Calculated properties

1. MgZnNiF6 (magnesium zinc nickel fluoride) (No. 163): HSE06 calculated energy gap 6.52 eV
2. Pt3Cd (Pm-3m): r²SCAN V_zz(Cd) 0.00 ×10²¹ V/m²
3. MgHf2O5 (magnesium hafnium oxide) (No. 63), magnesium-site lithium: r2SCAN with HSE06 band edges (0/−1) CTL above the VBM 1.47 eV, (0/−1) CTL below the CBM 4.98 eV
4. LiNiPO4 (Cmcm): r2SCAN+U P–O nearest-neighbor distance 1.52 Å, Li–O nearest-neighbor distance 1.92 Å, Ni–O nearest-neighbor distance 2.02 Å